Q: What does r²SCAN give for Y2Zn3Al [Imm2]?
A: The electric field gradient (EFG) V$_{zz}$ at aluminum nuclei is 2.73 ×10²¹ V/m², the η of the EFG at Al is 0.25, the Al quadrupolar coupling magnitude is 9.66 MHz and the maximum aluminum nuclear quadrupole resonance (NQR) frequency is 2.86 MHz.

Task: estimate the r²SCAN+U+rVV10 result for TlCoInCl$_6$ [C2].
Answer: electric field gradient (EFG) V$_{zz}$ at thallium nuclei -5.63 ×10²¹ V/m², η of the EFG at Tl 0.02, electric field gradient (EFG) V$_{zz}$ at cobalt nuclei 8.24 ×10²¹ V/m², η of the EFG at Co 0.24, Co quadrupolar coupling magnitude 83.7 MHz and maximum cobalt nuclear quadrupole resonance (NQR) frequency 17.8 MHz

Q: What does r²SCAN give for SrPtRhO6 [P312]?
A: The electric field gradient (EFG) V$_{zz}$ at oxygen nuclei is -7.29 ×10²¹ V/m², the η of the EFG at O is 0.97, the O quadrupolar coupling magnitude is 4.51 MHz and the maximum oxygen nuclear quadrupole resonance (NQR) frequency is 1.20 MHz.

Task: estimate the r²SCAN result for EuYIn2 [P4/mmm].
Answer: electric field gradient (EFG) V$_{zz}$ at europium nuclei -3.88 ×10²¹ V/m², η of the EFG at Eu 0.21, Eu quadrupolar coupling magnitude 84.7 MHz, maximum europium nuclear quadrupole resonance (NQR) frequency 25.2 MHz, electric field gradient (EFG) V$_{zz}$ at yttrium nuclei 2.73 ×10²¹ V/m² and η of the EFG at Y 0.23

Q: What does r²SCAN+rVV10 give for Tl2AgICl4 [P2/m]?
A: The electric field gradient (EFG) V$_{zz}$ at silver nuclei is -17.9 ×10²¹ V/m², the η of the EFG at Ag is 0.09, the electric field gradient (EFG) V$_{zz}$ at iodine nuclei is 175 ×10²¹ V/m², the η of the EFG at I is 0.03, the I quadrupolar coupling magnitude is 2919 MHz and the maximum iodine nuclear quadrupole resonance (NQR) frequency is 876 MHz.

Task: estimate the r²SCAN result for ZrTa$_3$N$_6$ [P2$_1$/m].
Answer: electric field gradient (EFG) V$_{zz}$ at zirconium nuclei 1.54 ×10²¹ V/m², η of the EFG at Zr 0.00, Zr quadrupolar coupling magnitude 6.55 MHz and maximum zirconium nuclear quadrupole resonance (NQR) frequency 1.96 MHz

Q: What does r²SCAN give for Ti$_3$VRh$_2$ [Cmmm]?
A: The electric field gradient (EFG) V$_{zz}$ at vanadium nuclei is -4.45 ×10²¹ V/m², the η of the EFG at V is 0.02, the V quadrupolar coupling magnitude is 5.59 MHz, the maximum vanadium nuclear quadrupole resonance (NQR) frequency is 1.20 MHz, the electric field gradient (EFG) V$_{zz}$ at rhodium nuclei is 3.67 ×10²¹ V/m² and the η of the EFG at Rh is 0.13.

Q: What does r²SCAN+rVV10 give for La$_3$PTe$_2$ [C2/m]?
A: The electric field gradient (EFG) V$_{zz}$ at phosphorus nuclei is 0.22 ×10²¹ V/m² and the η of the EFG at P is 0.38.

Task: estimate the r²SCAN+U result for WCaBO₅ [C2/c, monoclinic].
Answer: electric field gradient (EFG) V$_{zz}$ at calcium nuclei 6.88 ×10²¹ V/m², η of the EFG at Ca 0.63, Ca quadrupolar coupling magnitude 6.78 MHz, maximum calcium nuclear quadrupole resonance (NQR) frequency 1.39 MHz, electric field gradient (EFG) V$_{zz}$ at tungsten nuclei -21.3 ×10²¹ V/m² and η of the EFG at W 0.40

Q: What does r²SCAN+rVV10 give for C$_8$H$_{17}$ClF$_2$N$_3$O$_2$P [P$\bar{1}$]?
A: The electric field gradient (EFG) V$_{zz}$ at phosphorus nuclei is 4.93 ×10²¹ V/m², the η of the EFG at P is 0.60, the electric field gradient (EFG) V$_{zz}$ at chlorine nuclei is 35.9 ×10²¹ V/m², the η of the EFG at Cl is 0.03, the Cl quadrupolar coupling magnitude is 70.9 MHz and the maximum chlorine nuclear quadrupole resonance (NQR) frequency is 35.4 MHz.

Task: estimate the r²SCAN result for Y5Pd4Ge6 [Immm].
Answer: electric field gradient (EFG) V$_{zz}$ at palladium nuclei 6.28 ×10²¹ V/m², η of the EFG at Pd 0.28, Pd quadrupolar coupling magnitude 100 MHz and maximum palladium nuclear quadrupole resonance (NQR) frequency 29.6 MHz

Q: What does r²SCAN give for Li$_3$CuTe$_2$ [Ibam]?
A: The electric field gradient (EFG) V$_{zz}$ at copper nuclei is -0.25 ×10²¹ V/m², the η of the EFG at Cu is 0.49, the Cu quadrupolar coupling magnitude is 1.32 MHz, the maximum copper nuclear quadrupole resonance (NQR) frequency is 0.685 MHz, the electric field gradient (EFG) V$_{zz}$ at tellurium nuclei is 15.0 ×10²¹ V/m² and the η of the EFG at Te is 0.49.

Q: What does r²SCAN give for YFeSn$_3$ [Amm2]?
A: The electric field gradient (EFG) V$_{zz}$ at yttrium nuclei is -1.47 ×10²¹ V/m², the η of the EFG at Y is 0.60, the electric field gradient (EFG) V$_{zz}$ at iron nuclei is -1.28 ×10²¹ V/m² and the η of the EFG at Fe is 0.39.

Task: estimate the r²SCAN result for SrInNbO5 [C2/c].
Answer: electric field gradient (EFG) V$_{zz}$ at strontium nuclei 9.71 ×10²¹ V/m², η of the EFG at Sr 0.29, Sr quadrupolar coupling magnitude 71.6 MHz, maximum strontium nuclear quadrupole resonance (NQR) frequency 11.9 MHz, electric field gradient (EFG) V$_{zz}$ at indium nuclei 6.16 ×10²¹ V/m² and η of the EFG at In 0.12

Q: What does r²SCAN+U give for TlNpTiCl$_6$ [P$\bar{3}$1c]?
A: The electric field gradient (EFG) V$_{zz}$ at thallium nuclei is -3.67 ×10²¹ V/m², the η of the EFG at Tl is 0.21, the electric field gradient (EFG) V$_{zz}$ at titanium nuclei is 4.37 ×10²¹ V/m², the η of the EFG at Ti is 0.01, the Ti quadrupolar coupling magnitude is 26.1 MHz and the maximum titanium nuclear quadrupole resonance (NQR) frequency is 5.59 MHz.

Q: What does r²SCAN give for ZrFeBC [P4/nmm]?
A: The electric field gradient (EFG) V$_{zz}$ at zirconium nuclei is -1.46 ×10²¹ V/m², the η of the EFG at Zr is 0.00, the Zr quadrupolar coupling magnitude is 6.20 MHz, the maximum zirconium nuclear quadrupole resonance (NQR) frequency is 1.86 MHz, the electric field gradient (EFG) V$_{zz}$ at iron nuclei is 1.66 ×10²¹ V/m² and the η of the EFG at Fe is 0.00.

Task: estimate the r²SCAN result for Ta$_3$MnAl$_2$C [Fd$\bar{3}$m].
Answer: electric field gradient (EFG) V$_{zz}$ at carbon nuclei -0.44 ×10²¹ V/m² and η of the EFG at C 0.00

Q: What does r²SCAN give for Zr$_3$CoP$_2$ [Pnma]?
A: The electric field gradient (EFG) V$_{zz}$ at cobalt nuclei is -2.82 ×10²¹ V/m², the η of the EFG at Co is 0.92, the Co quadrupolar coupling magnitude is 28.6 MHz and the maximum cobalt nuclear quadrupole resonance (NQR) frequency is 5.58 MHz.

Q: What does r²SCAN give for Ca$_2$MgMoO$_6$ [P2$_1$/c]?
A: The electric field gradient (EFG) V$_{zz}$ at calcium nuclei is -2.07 ×10²¹ V/m², the η of the EFG at Ca is 0.19, the Ca quadrupolar coupling magnitude is 2.04 MHz, the maximum calcium nuclear quadrupole resonance (NQR) frequency is 0.435 MHz, the electric field gradient (EFG) V$_{zz}$ at magnesium nuclei is -0.29 ×10²¹ V/m² and the η of the EFG at Mg is 0.28.

Q: What does r²SCAN+rVV10 give for Ba$_8$GeN$_2$ [C2/m]?
A: The electric field gradient (EFG) V$_{zz}$ at germanium nuclei is -10.1 ×10²¹ V/m², the η of the EFG at Ge is 0.25, the Ge quadrupolar coupling magnitude is 47.9 MHz, the maximum germanium nuclear quadrupole resonance (NQR) frequency is 7.94 MHz, the electric field gradient (EFG) V$_{zz}$ at nitrogen nuclei is -0.55 ×10²¹ V/m² and the η of the EFG at N is 0.56.

Task: estimate the r²SCAN+U result for Ba2Sr6MnTi7O24 [Cmm2].
Answer: electric field gradient (EFG) V$_{zz}$ at barium nuclei 1.68 ×10²¹ V/m², η of the EFG at Ba 0.60, Ba quadrupolar coupling magnitude 9.59 MHz, maximum barium nuclear quadrupole resonance (NQR) frequency 5.08 MHz, electric field gradient (EFG) V$_{zz}$ at manganese nuclei -0.22 ×10²¹ V/m² and η of the EFG at Mn 0.71

Q: What does r²SCAN give for MoRu3 [P63/mmc]?
A: The electric field gradient (EFG) V$_{zz}$ at molybdenum nuclei is -3.32 ×10²¹ V/m², the η of the EFG at Mo is 0.00, the Mo quadrupolar coupling magnitude is 1.77 MHz, the maximum molybdenum nuclear quadrupole resonance (NQR) frequency is 0.530 MHz, the electric field gradient (EFG) V$_{zz}$ at ruthenium nuclei is -1.89 ×10²¹ V/m² and the η of the EFG at Ru is 0.27.

Task: estimate the r²SCAN result for SrRhZnSn2 [P4/nmm].
Answer: electric field gradient (EFG) V$_{zz}$ at zinc nuclei -2.75 ×10²¹ V/m², η of the EFG at Zn 0.00, Zn quadrupolar coupling magnitude 8.10 MHz and maximum zinc nuclear quadrupole resonance (NQR) frequency 2.43 MHz

Task: estimate the r²SCAN result for ZnMnCr$_4$S$_8$ [F$\bar{4}$3m].
Answer: electric field gradient (EFG) V$_{zz}$ at zinc nuclei 0.00 ×10²¹ V/m², electric field gradient (EFG) V$_{zz}$ at manganese nuclei 0.00 ×10²¹ V/m², electric field gradient (EFG) V$_{zz}$ at chromium nuclei -0.89 ×10²¹ V/m², η of the EFG at Cr 0.00, Cr quadrupolar coupling magnitude 3.23 MHz and maximum chromium nuclear quadrupole resonance (NQR) frequency 1.62 MHz

Task: estimate the r²SCAN result for Sc$_2$BiN [P4/nmm].
Answer: electric field gradient (EFG) V$_{zz}$ at bismuth nuclei 9.92 ×10²¹ V/m², η of the EFG at Bi 0.00, Bi quadrupolar coupling magnitude 101 MHz, maximum bismuth nuclear quadrupole resonance (NQR) frequency 16.9 MHz, electric field gradient (EFG) V$_{zz}$ at nitrogen nuclei -1.17 ×10²¹ V/m² and η of the EFG at N 0.00

Task: estimate the r²SCAN result for NaOsO$_2$F$_2$ [P2$_1$/c].
Answer: electric field gradient (EFG) V$_{zz}$ at sodium nuclei -0.87 ×10²¹ V/m², η of the EFG at Na 0.60, Na quadrupolar coupling magnitude 2.18 MHz and maximum sodium nuclear quadrupole resonance (NQR) frequency 1.16 MHz

Q: What does r²SCAN+rVV10 give for Cs$_2$SrMgSb$_2$ [Ibam]?
A: The electric field gradient (EFG) V$_{zz}$ at antimony nuclei is -10.5 ×10²¹ V/m², the η of the EFG at Sb is 0.71, the Sb quadrupolar coupling magnitude is 138 MHz and the maximum antimony nuclear quadrupole resonance (NQR) frequency is 38.4 MHz.

Q: What does r²SCAN+U give for CaCu$_2$F$_6$ [I4/mmm]?
A: The electric field gradient (EFG) V$_{zz}$ at calcium nuclei is 1.46 ×10²¹ V/m², the η of the EFG at Ca is 0.01, the Ca quadrupolar coupling magnitude is 1.44 MHz, the maximum calcium nuclear quadrupole resonance (NQR) frequency is 0.308 MHz, the electric field gradient (EFG) V$_{zz}$ at copper nuclei is 21.2 ×10²¹ V/m² and the η of the EFG at Cu is 0.01.

Q: What does r²SCAN give for SrZnSbF [P4/nmm]?
A: The electric field gradient (EFG) V$_{zz}$ at fluorine nuclei is -0.48 ×10²¹ V/m² and the η of the EFG at F is 0.00.

Task: estimate the r²SCAN result for Mg$_3$Au$_4$Ga$_2$ [C2/m].
Answer: electric field gradient (EFG) V$_{zz}$ at gallium nuclei 10.9 ×10²¹ V/m², η of the EFG at Ga 0.15, Ga quadrupolar coupling magnitude 45.1 MHz and maximum gallium nuclear quadrupole resonance (NQR) frequency 22.6 MHz

Task: estimate the r²SCAN result for TiRh$_5$Ga$_2$ [I4/mmm].
Answer: electric field gradient (EFG) V$_{zz}$ at titanium nuclei -0.43 ×10²¹ V/m², η of the EFG at Ti 0.00, Ti quadrupolar coupling magnitude 2.55 MHz, maximum titanium nuclear quadrupole resonance (NQR) frequency 0.546 MHz, electric field gradient (EFG) V$_{zz}$ at gallium nuclei -3.11 ×10²¹ V/m² and η of the EFG at Ga 0.00

Q: What does r²SCAN give for CaAgGa [Pnma]?
A: The electric field gradient (EFG) V$_{zz}$ at gallium nuclei is 5.54 ×10²¹ V/m², the η of the EFG at Ga is 0.07, the Ga quadrupolar coupling magnitude is 22.9 MHz and the maximum gallium nuclear quadrupole resonance (NQR) frequency is 11.5 MHz.